Simulation summary

r2SCAN run on triclinic Al8NiAg7Te15I [P1] finished: unit-cell volume = 968.0 Å³, number of formula units Z = 1
r2SCAN run on MgZr3 [P-6m2] finished: unit cell volume = 93.16 Å³, number of atoms in the cell = 4
r2SCAN run on orthorhombic IrNbSi2 [Pbam] finished: cell volume (48 atoms) = 696.0 Å³
r2SCAN run on rhombohedral SnAlCo4Mn2 [R-3m] finished: conventional cell volume (hexagonal axes, 24 atoms) = 295.0 Å³